r2SCAN+rVV10 predicts that triclinic C14H24F4N4Ti (P-1, triclinic) has a hole mass (at 10° from c) of 2.9 m_e and a hole mass (at 21° from [011]) of 14 m_e.
r2SCAN meta-GGA gives monoclinic Sr2PdRhO6 (C2/m, monoclinic) a hole mass (along [10−1]) of 1.9 m_e, a hole mass (at 20° from the normal to the ab plane) of 2.7 m_e and a hole mass (along b) of 2.8 m_e.
r2SCAN+rVV10 predicts that Cs2TaSBr5 (I4mm) has a hole mass (in the ab plane) of 3.1 m_e and a hole mass (along c) of 1.1 m_e.
r2SCAN meta-GGA gives rhombohedral K3PbIrO6 (R-3c, rhombohedral) a hole mass (in the ab plane) of 21 m_e and a hole mass (along c) of 0.22 m_e.
r2SCAN meta-GGA predicts that trigonal SrAlIO6 (P-31c, trigonal) has a hole mass (in the ab plane) of 9.5 m_e and a hole mass (along c) of 8.6 m_e.
r2SCAN+rVV10 predicts that orthorhombic Cs2LiAlBi2 (Ibam, orthorhombic) has a hole mass (along a) of 0.44 m_e, a hole mass (along c) of 0.74 m_e and a hole mass (along b) of 4.3 m_e.
r2SCAN meta-GGA predicts that orthorhombic PbMgF4 (Cmc21, orthorhombic) has a hole mass (along c) of 3.7 m_e, a hole mass (along a) of 4.5 m_e and a hole mass (along b) of 40 m_e.
r2SCAN+U+rVV10 predicts that monoclinic Cs2MnCl4 (P21/m, monoclinic) has a hole mass (along b) of 0.72 m_e.
r2SCAN meta-GGA predicts that NASICON-type Na4Zr2Si3O12 has a hole mass (in the ab plane) of 1.7 m_e and a hole mass (along c) of 6.7 m_e.
r2SCAN+rVV10 gives trigonal ZnPuCl6 (P-31m, trigonal) a hole mass (in the ab plane) of 24 m_e and a hole mass (along c) of 1.1 m_e.
r2SCAN+U gives triclinic Ca2Cr(PO4)2·2H2O (P-1, triclinic) a hole mass (at 7° from a) of 5.0 m_e and a hole mass (at 7° from the normal to the ac plane) of 29 m_e.
r2SCAN+rVV10 gives triclinic C30H34O2 (P-1, triclinic) a hole mass (at 2° from [10−1]) of 6.2 m_e.
r2SCAN+U gives orthorhombic Ca2CrO4 (Pna21, orthorhombic) a hole mass (along b) of 6.2 m_e and a hole mass (along c) of 26 m_e.
r2SCAN+rVV10 predicts that Ag2S3 (Fdd2) has a hole mass (along a) of 0.31 m_e, a hole mass (along c) of 0.89 m_e and a hole mass (along b) of 0.92 m_e.
r2SCAN+rVV10 gives monoclinic Tl2Y2PaS6 (C2/m, monoclinic) a hole mass (along b) of 27 m_e and a hole mass (along a) of 32 m_e.
r2SCAN meta-GGA gives rhombohedral KNa2NpF6 (R3, rhombohedral) a hole mass (along c) of 46 m_e.